First-principles data

With vdW-DF2, we obtain for SrYGa4 (F-43m, No. 216) a cell volume (Z = 4) of 567.8 Å³ and a volume per atom of 23.66 Å³.
Calculations on TbErI6 (C2, No. 5) with r2SCAN+rVV10 yield a volume of the conventional unit cell (16 atoms) of 674.4 Å³.